Computed values

compound & method & remark & result \\
\hline
Zn2PN3 (100) with a Fe2O3 (01-12) overlayer & r2SCAN+rVV10 with HSE06 band edges & - & valence offset (film less substrate) -0.16 eV; conduction offset (film less substrate) -0.93 eV \\
I-42d AgAlSe2(101) on P4/nmm AgLaOS(102) & r2SCAN+rVV10 with HSE06 band edges & - & valence offset (film less substrate) -0.35 eV; conduction offset (film less substrate) -0.43 eV \\
SnSb2Te4 (0001) with a monoclinic BiVO4 (010) overlayer & r2SCAN+rVV10 with HSE06 band edges & - & valence offset (film less substrate) -2.69 eV; conduction offset (film less substrate) 0.226 eV \\
GaAs (111)B with a CaI2 (0001) overlayer, lattice match 2 & r2SCAN+rVV10 with HSE06 band edges & - & valence offset (film less substrate) -2.87 eV; conduction offset (film less substrate) 0.104 eV \\
I-42d AgInTe2(110) on P-4m2 HgCdTe2(112) [zincblende (110)], fit 3 & HSE & not checked against measurements & valence offset (film less substrate) 0.09 eV; conduction offset (film less substrate) 0.44 eV \\
trigonal SiO2 (10-11) with a Ba2ZrS4 (001) overlayer, lattice match 2 & r2SCAN+rVV10 with HSE06 band edges & - & valence offset (film less substrate) 1.81 eV; conduction offset (film less substrate) -4.69 eV \\
Pnma Sr2Ge(100) on Pnnm FeAs2(010) & r2SCAN+rVV10 with HSE06 band edges & - & valence offset (film less substrate) 0.449 eV; conduction offset (film less substrate) -0.0916 eV \\
Sr3GaN3 (0001) with a hexagonal BN (0001) overlayer & r2SCAN+rVV10 with HSE06 band edges & - & valence offset (film less substrate) -2.99 eV; conduction offset (film less substrate) 1.11 eV \\
trigonal La2O3 (0001) with a cubic ZnS (111)A overlayer & r2SCAN+rVV10 with HSE06 band edges & - & valence offset (film less substrate) 1.41 eV; conduction offset (film less substrate) -0.465 eV \\
SnF3 (111) with a MgI2 (0001) overlayer & r2SCAN+rVV10 with HSE06 band edges & - & valence offset (film less substrate) 0.742 eV; conduction offset (film less substrate) 0.909 eV \\
P63/mmc InGaO3(0001) on P63mc GaN(0001)A & r2SCAN+rVV10 with HSE06 band edges & - & valence offset (film less substrate) -0.39 eV; conduction offset (film less substrate) -0.30 eV \\
BaO2H2 (001) with a BeTe (111)B overlayer & r2SCAN+rVV10 with HSE06 band edges & - & valence offset (film less substrate) 3.33 eV; conduction offset (film less substrate) -0.760 eV \\
Fm-3m PbS(100) on C2/m Ga2O3(100) & r2SCAN+rVV10 with HSE06 band edges & - & valence offset (film less substrate) 2.91 eV; conduction offset (film less substrate) -0.811 eV \\
Ba2TiO4 (10-1) with a cubic ZnS (110) overlayer & r2SCAN+rVV10 with HSE06 band edges & - & valence offset (film less substrate) 0.839 eV; conduction offset (film less substrate) -1.52 eV \\
HfSiO4 (101) with a MgSe2 (110) overlayer & r2SCAN+rVV10 with HSE06 band edges & - & valence offset (film less substrate) 3.33 eV; conduction offset (film less substrate) -1.29 eV \\
AlGaAs2 (100) [zincblende (110)] with an InGaP2 (112) [zincblende (110)] overlayer, lattice match 3 & r2SCAN+rVV10 with HSE06 band edges & not checked against measurements & valence offset (film less substrate) -0.13 eV; conduction offset (film less substrate) -0.10 eV \\
ZnSnP2 (101) with a CdSiAs2 (101) overlayer, lattice match 2 & HSE & not checked against measurements & valence offset (film less substrate) 0.18 eV; conduction offset (film less substrate) -0.07 eV \\
SrIn2P2 (0001) with a KInTe2 (110) overlayer & r2SCAN+rVV10 with HSE06 band edges & - & valence offset (film less substrate) -1.25 eV; conduction offset (film less substrate) -0.641 eV \\
CaSO4 (010) with a Gd2Ti2O7 (100) overlayer & r2SCAN+rVV10 with HSE06 band edges & 4f levels left out & valence offset (film less substrate) 1.70 eV; conduction offset (film less substrate) -2.02 eV \\
Tb2O2Te (101) with a trigonal La2O3 (0001) overlayer & r2SCAN+rVV10 with HSE06 band edges & 4f levels left out & valence offset (film less substrate) -2.66 eV; conduction offset (film less substrate) 0.848 eV \\
InGaSb2 (100) [zincblende (110)] with a La2SiO5 (010) overlayer & r2SCAN+rVV10 with HSE06 band edges & - & valence offset (film less substrate) -3.79 eV; conduction offset (film less substrate) 2.34 eV \\
F-43m GaSb(110) on Fm-3m Mg2Sn(110), fit 3 & r2SCAN+rVV10 with HSE06 band edges & - & valence offset (film less substrate) -0.234 eV; conduction offset (film less substrate) 0.339 eV \\
MgAs4 (100) with a CaF2 (110) overlayer & r2SCAN+rVV10 with HSE06 band edges & - & valence offset (film less substrate) -4.80 eV; conduction offset (film less substrate) 3.29 eV \\
P-3m1 CaMg2N2(10-11) on P2/c ZnWO4(010) & r2SCAN+rVV10 with HSE06 band edges & - & valence offset (film less substrate) 3.54 eV; conduction offset (film less substrate) 2.50 eV \\
BaMg2P2 (10-11) with a monoclinic HfO2 (10-1) overlayer & r2SCAN+rVV10 with HSE06 band edges & - & valence offset (film less substrate) -2.92 eV; conduction offset (film less substrate) 0.99 eV \\
LaCuOSe (102) with a Bi2OS2 (001) overlayer & r2SCAN+rVV10 with HSE06 band edges & - & valence offset (film less substrate) -0.678 eV; conduction offset (film less substrate) -2.36 eV \\
R-3c AlF3(10-14) on F-43m GaAs(110) & r2SCAN+rVV10 with HSE06 band edges & - & valence offset (film less substrate) -7.30 eV; conduction offset (film less substrate) 2.14 eV \\
InP (100) with a Cs2S (001) overlayer & r2SCAN+rVV10 with HSE06 band edges & - & valence offset (film less substrate) 0.0512 eV; conduction offset (film less substrate) 1.89 eV \\
BiOI (001) with an As2Se3 (010) overlayer & r2SCAN+rVV10 with HSE06 band edges & - & valence offset (film less substrate) 1.22 eV \\
ZnGeAs2 (110) with a ZnGeP2 (110) overlayer & r2SCAN+rVV10 & not checked against measurements & valence offset (film less substrate) -0.41 eV; conduction offset (film less substrate) 0.40 eV \\
cubic ZnS (110) with a SiGe (110) overlayer & r2SCAN+rVV10 & not checked against measurements & valence offset (film less substrate) 1.96 eV \\
Ge (110) with a CdSiAs2 (110) overlayer & HSE & not checked against measurements & valence offset (film less substrate) -0.79 eV; conduction offset (film less substrate) -0.04 eV \\